| Crystal | Symmetry | Method | Quasiparticle weight at the valence band maximum | Quasi-particle pole strength at the conduction band bottom |
|---|---|---|---|---|
| AgCuIn2Se2Te2 | C2 | GW (G₀W₀@HSE06) | 0.75 | 0.79 |